Calculated properties

r2SCAN predicts that NiZrTiN$_2$ (I4mm) has a magnetic moment per formula unit of 0.00 μB.
r2SCAN predicts that YNiBi$_2$ (P4/nmm) has a magnetic moment of 0.00 μB per formula unit.
r2SCAN gives LiSrAsO4 (P31c) a magnetic moment of 0.00 μB per formula unit.
BEEF-vdW gives orthorhombic GdScO$_3$ (remark: other calculations of this phase find no net moment) a total magnetic moment per formula unit of 7.0 Bohr magnetons.